Simulation summary

Crystal; Symmetry; Functional; Wavelength of the dip in reflectivity [nm]; R at the reflectance dip [%]
YNbNi; Pmmn; DFT (r2SCAN); 460; 52
PuAs; Pm-3m; DFT (r2SCAN); 440; 32